formula & space group & case & method & remark & result & measured \\
\hline
CrAu5 & P2/m, no. 10 & - & AM05 & not the ground state & net magnetic moment 0.71 μB per atom & - \\
SrGa2As2 & P2/m, no. 10 & - & r2SCAN with spin–orbit coupling & The undoped crystal's own electrons and holes change the coefficient by 10 μV/K or more up to 10¹⁹ per cm³ at 900 K, and the second set's often at heavier doping and lower temperature too. Those values hang on the gap, and on giving electrons and holes the same relaxation time. r2SCAN usually makes a gap too narrow. HSE06 gives these bands a gap of 0.83 eV & undoped Seebeck coefficient (third, 300 K) -564 μV/K; undoped Seebeck coefficient (third, 600 K) -386 μV/K; undoped Seebeck coefficient (third, 900 K) -345 μV/K & - \\
FeB-type ZrGe(110) surface & - & - & r2SCAN+rVV10 & - & surface energy 1.72 J/m² & - \\
Ta14AuS2 & R-3, no. 148 & - & r²SCAN & - & elastic constant (C15) 2.2 GPa & - \\
La3Ir4Sn4 & I-43m, no. 217 & - & r²SCAN & - & elastic constant (C11) 149 GPa; elastic constant (C12) 110 GPa; elastic constant (C44) 50.2 GPa & - \\
InP(110) [F-43m] covered by HfSiO4(100) [I41/amd] & - & - & r2SCAN+rVV10 & - & work of separation 0.944 J/m²; shortest distance across 2.24 Å; interface dipole 0.265 eV & - \\
gamma-Sn3N4 & - & interstitial tin (Sn_i), chemical potentials set by the host's decomposition products & r2SCAN with HSE06 band edges & further charges may be stable & formation energy with Fermi level in mid gap 2.83 eV & - \\
Ruddlesden-Popper Ca2MnO4 & I41/acd, no. 142 & - & r2SCAN+U & - & rms displacement at 298 K (Ca, c) 0.067 Å; rms displacement at 298 K (Ca, perpendicular to c) 0.092 Å; rms displacement at 298 K (Mn, c) 0.058 Å; rms displacement at 298 K (Mn, perpendicular to c) 0.050 Å; rms displacement at 298 K (O, c) 0.083 Å; rms displacement at 298 K (O, perpendicular to c) 0.084 Å & - \\
K4Pa3SnO12 & Im-3m & - & HSE06 & - & calculated band gap 0.00 eV & - \\
TiTaMn2 & P4/mmm, no. 123 & - & r²SCAN & - & log moment slope with log volume 5.75; hydrostatic bulk modulus 204 GPa & - \\
AgInW2O8(110) surface & P2/c, no. 13 & terminated by O over O, WO, In and O, from the bulk band edges & r²SCAN & - & surface electron affinity 4.77 eV & - \\
ordered AgCd1.5Hg0.5AlS4 & Pm, no. 6 & - & PBEsol & - & formation energy -0.58 eV per atom & - \\
Mg2Zn3O5 & Imm2 & - & r²SCAN & - & formation energy -2.16 eV per atom & - \\
CaAl4O7 & Pmn21 & - & HSE06 & - & electronic permittivity 2.54; refractive index 1.59; birefringence 0.017; reflectance below the gap 0.053; electronic polarisability 12.9 Å³ per formula unit & CaAl4O7 (C2/c): refractive index = 1.64 (single crystal, approximate, 0.4% Nd); CaAl4O7 (monoclinic, C2/c): size of the birefringence = 0.035 (single crystal, at 589 nm) \\
ordered In0.125Al0.875N & Cm, no. 8 & aluminum vacancy (V_Al), 2a position with (x, y, z) = (0.09, 0, 0.67) & HSE06 & - & zero phonon line (electron capture at charge -2) 1.97 eV; relaxation energy (electron capture at charge -2) 0.73 eV; mean phonon energy (electron capture at charge -2) 71 meV; lower bound on the Huang Rhys factor (electron capture at charge -2) 10.2; classical barrier to nonradiative capture (electron capture at charge -2) 0.53 eV; emission peak if radiative (electron capture at charge -2) 1.25 eV & - \\
ferroelectric orthorhombic HfO2 & - & silicon–magnesium complex (Si_Hf–Mg_Hf) & HSE06 & the host may rearrange around Mg_Hf–Si_Hf(0) & net spin moment (charge 0) 0 μB & - \\